DFT results

| Crystal | Symmetry | Method | Adsorption energy of OH calculated with the RPBE functional [eV] |
|---|---|---|---|
| PdIrO₄(10-1) surface | P2/m, #10 | RPBE | 1.23 |